DFT results

At the GGA-PBEsol level, LiLu4AlSe8 (F-43m) (+1.2% biaxial strain parallel to (110)) shows a hole effective mass mh* harmonically averaged over directions of 0.383 mₑ, a strain energy per atom of 1.984 meV atom⁻¹ and a mean in-plane stress (negative in compression) of 1.066 GPa.

At the LDA level, RuAlN2 (P-4m2) shows an electronic density of states near the Fermi level (within about 0.2 eV) of 0.722 states/eV per atom, an average electron speed at the Fermi level of 2.356 10⁵ m/s, a spin polarization P close to the Fermi level of -45.85 % and a largest on-site spin moment of 0.338 μB.

According to GGA-PBEsol, B2 ScZn (Pm-3m) has an incompressibility of 84 GPa.

According to GGA-PBEsol, Y2ScInN4 (R-3m) has an atomic volume of 13.1 A^3/atom.

At the HSE06@PBE level, SnGeO4 (Cmmm) shows a computed electronic band gap of 2.76 eV.

At the r²SCAN+rVV10 level, RaIF (P4/nmm) shows an εs of 8.5.

At the r²SCAN level, CsLiAu2Cl6 (I-4m2) (at a pressure of 4.5 GPa) shows an a-axis length of 7.001 Å, a c of 10.06 Å, a crystallographic density Dx of 5.026 g/cm³, a shortest Cs–neighbor distance in the first coordination shell of 3.505 Å, a maximum first-shell bond length around cesium of 3.531 Å and a change in cell volume of -15.18 %.

According to r²SCAN, BaNi2O2 (I41/amd) has a largest site-resolved magnetic moment of 0.88 μB, a net magnetization of 0.29 T and an unsigned degree of spin polarisation at EF of 100 %.

At the r²SCAN level, Ca6Ni8Zn15 (Fm-3m) shows a crystallographic density Dx of 5.98 g/cm³, an energy above the convex hull of competing phases of 66 meV atom⁻¹, an E_coh of 2.72 eV per atom and an electronic density of states at the Fermi level N(EF) of 0.62 per eV per atom.

At the r²SCAN level, Y5Ru2Ge (I4/mcm) shows a total magnetic moment per atom of 0.00 μB/atom.

At the r²SCAN+rVV10 level, LiOH·H2O (Pmc21) shows a crystallographic density Dx of 1.57 g/cm³ and an E_coh of 3.76 eV per atom. Measurements on LiOH(H2O) (C2/m) find a density of 1.51 g/cm³ (293 K).

At the GGA-PBEsol level, HfTiSi4 (P2/c) shows an electronic density of states near the Fermi level (within about 0.4 eV) of 0.325 states/eV per atom.

According to vdW-DF-cx, zinc blende CdSe (F-43m) (+0.8% biaxial strain parallel to (001)) has a computed electronic band gap of 0.56 eV. When unstrained CdSe (zincblende, F-43m) is measured, the band gap is 1.7 eV (300 K).

According to r²SCAN, B2 AuZn (Pm-3m) has a crystallographic density Dx of 13.93 g/cm³, an energy above the convex hull of competing phases of 14 meV atom⁻¹, an E_coh of 2.64 eV per atom and an electronic density of states at the Fermi level N(EF) of 0.23 per eV per atom.

According to r²SCAN, KTaN2 (Cm) has a crystallographic density Dx of 7.46 g/cm³, an energy above the convex hull of competing phases of 100 meV atom⁻¹ and an E_coh of 5.62 eV per atom.

According to r²SCAN, Mn4Co2Ga2B (I4/mmm) has an atomic volume of 12.3 A^3/atom.

At the GGA-PBEsol level, BaSn2Sb2 (P-3m1) shows a formation energy from the elements of -0.37 eV per atom.

At the vdW-DF level, Sr8Sb4OH2 (I4/mmm) shows a computed minimum direct band gap of 1.362 eV.

According to r²SCAN+rVV10, Rb6Po2S (I4/mmm) has a total magnetic moment per atom of 0.00 μB/atom.

According to a learned potential, harmonic, on a structure that the potential relaxed and DFT didn't, AgPd3O3 (Pmm2) has a frequency of the softest zone-centre optic mode with a machine-learning interatomic potential (negative when imaginary) of 41 cm^-1, a ML-potential frequency of the top Gamma-point phonon excluding the LO shift of 657 cm^-1, a minimum phonon frequency over cell-doubling q-points with a machine-learned interatomic potential (negative values denote imaginary frequencies) of 22 cm^-1, an imaginary soft-mode frequency from an ML potential (most negative value, 0 if none) of 0 cm^-1, a highest phonon frequency from a machine-learned interatomic potential of 657 cm^-1 and a MLIP-predicted mean phonon wavenumber of 308 cm^-1.

According to GGA-PBE, NdHo2O4I (Cmcm) (remark: 4f moments left out) has a total magnetic moment per atom of 0.00 μB/atom.

According to r²SCAN, an atomically thin sheet of HfZrSiGeTe8 (uniaxial ε = +1% along the shortest lattice translation) has a hole effective mass mh* harmonically averaged over directions of 0.404 mₑ, a strain energy per atom of 0.814 meV atom⁻¹ and a 2D uniaxial stress σ (positive in tension) of 0.697 N/m.

According to LDA, antifluorite Na2Se (remark: doubtful) has a hole effective mass mh* harmonically averaged over directions of 0.694 mₑ.

At the optB88-vdW level, HfNb2N3 (I4/mmm) (with the lattice vectors of HfZr2N3) shows an electronic density of states near the Fermi level (within about 0.2 eV) of 0.400 states/eV per atom.

According to GGA-PBE, BaMn2Ge2 (I4/mmm) has a crystallographic density Dx of 6.04 g/cm³, an energy above the convex hull of competing phases of 62 meV atom⁻¹, an E_coh of 3.70 eV per atom and an electronic density of states at the Fermi level N(EF) of 0.41 per eV per atom.

According to MACE-MPA-0 (machine-learned potential), Ni3Sc2S2 (R-3m) has a minimum optical phonon frequency ω_min at the Γ point (imaginary modes negative) of -102.9 cm^-1.

At the r²SCAN+U+rVV10 level, PdCrF6 (P-1) shows a total magnetic moment per atom of 0.00 μB/atom.

According to r²SCAN, LiMgNb3O9 (P3c1) has a computed min. direct gap of 3.82 eV.

According to GGA-PBEsol, half-Heusler TiCoSb (+2.4% biaxial strain parallel to (001)) has a strain energy per atom of 17.29 meV atom⁻¹ and a mean in-plane stress (negative in compression) of 6.978 GPa.

According to GGA-PBEsol, Ba4SeS3 (Pm-3m) has a linear birefringence (e-ray index minus o-ray index) of 0.000.

According to GW (G₀W₀@r²SCAN), Li4Si2B2O9 (P1) has a computed electronic band gap of 9.74 eV.

At the GGA-PBE level, NaLa2Ni2N3 (I4/mmm) shows a crystallographic density Dx of 5.77 g/cm³, an energy above the convex hull of competing phases of -6 meV atom⁻¹, an E_coh of 5.05 eV per atom and an electronic density of states at the Fermi level N(EF) of 0.45 per eV per atom.